DFT-r2SCAN run on W2TiB4 in Immm finished: unit cell volume = 401.1 Å³, number of formula units Z = 6
HSE06+D3 run on As2Te3 in C2/m finished: unit cell volume = 531.6 Å³, number of formula units Z = 4
DFT-r2SCAN run on Sc5SeS4 in Immm finished: volume of the unit cell = 364.0 Å³, number of formula units Z = 2
rVV10 run on Tl2O3 in Ia-3 finished: unit cell volume = 1264 Å³, number of formula units Z = 16
vdW-DF2 run on Sc2CuPd in Fm-3m finished: unit cell volume (16 atoms) = 300.9 Å³, volume per atom = 18.80 Å³
DFT-r2SCAN run on RaAuH2 in P4/mbm finished: conventional cell volume (Z = 2) = 152.6 Å³, volume per atom = 19.07 Å³
PET-OMat-S (machine-learned potential) run on PbGaCr6 in Pm-3 finished: cell volume V (8 atoms) = 106.6 Å³
SevenNet-l3i5 (machine-learned potential) run on Nb3Al3N8 in Pm finished: unit cell volume (Z = 1) = 191.7 Å³, volume per atom = 13.69 Å³
DFT-r2SCAN run on ZnK2GeO4 in I-4 finished: unit cell volume (Z = 2) = 242.2 Å³
DFT-r2SCAN run on PtSrH4 in Immm finished: unit cell volume (12 atoms) = 147.8 Å³
DFT-r2SCAN run on Al3Mn4 in C2/m finished: volume of the unit cell = 202.0 Å³, number of formula units Z = 2
DFT-HSE06 run on Mn3MgO4 in P-43m finished: volume of the unit cell (Z = 1) = 102.5 Å³
PET-OMAD-S (machine-learned potential) run on rutile HfO2 finished: conventional cell volume (Z = 2) = 74.24 Å³
MS0 run on Zn2La2Ba in Cmmm finished: conventional cell volume (Z = 2) = 330.1 Å³
DFT-r2SCAN run on Mn2VTa in Cmmm finished: volume of the unit cell (Z = 2) = 103.4 Å³, volume per atom = 12.92 Å³
DFT-PBEsol run on VTaTi2C4 in R-3m finished: conventional cell volume (hexagonal axes, Z = 3) = 236.9 Å³, volume per atom = 9.872 Å³